Simulation summary

Crystal; Space group; System; Method; Remark; Result
Pt3CTe; P2/m; -; r2SCAN+rVV10; -; "mass density 13.28 g/cm^3; energy relative to the most stable decomposition products 82 meV atom⁻¹; cohesive energy 5.78 eV atom⁻¹; density of states at the Fermi energy 0.88 per eV per atom"
cubic Zr4Co3Ni; Im-3m, no. 229; (321) face; DFT-r2SCAN; -; specific surface energy 2.01 J/m^2
Y4SiSeS2; P2/m; -; DFT-r2SCAN; -; V/N 22.9 A^3/atom
monoclinic Li2PbGeS3Se; Cm, no. 8; -1% biaxial strain parallel to (010); PET-MAD-S 1.6 (machine-learned potential); -; V/N 21.6 A^3/atom
tetragonal ordered CuIn0.5Al0.5Te2; I-4, no. 82; -; DFT-r2SCAN; -; K_0 52 GPa
cubic LaAlO3(110) deposited on δ-NbN(100); -; -; r2SCAN+rVV10; "carriers leaked into the film; an idealized interface; this method failed its lab check"; "clamped-ion interfacial 1/C 0.1 m²/F; clamped-ion EOT penalty 0.0 angstrom"
Cs2TlFeO4; I-4; -; r2SCAN + SOC; -; "magnetocrystalline anisotropy coefficient -0.11 MJ/m³; magnetic anisotropy ΔE -0.12 meV per magnetic atom"
triclinic NaLi2Ge3SeS5; P-1, no. 2; -; HSEsol; -; V/N 22.2 A^3/atom